First-principles data

- monoclinic Sr3Ca3Ga4As8 (C2): PBEsol polycrystalline longitudinal elastic wave velocity vl 4.268 km/s, speed of sound (shear waves, polycrystal) 2.408 km/s, θD from elastic constants 272.6 K